First-principles data

Q: What does BLYP give for PtPbAsO6 (space group P312)?
A: The conventional cell volume is 128.2 Å³ and the number of formula units Z is 1.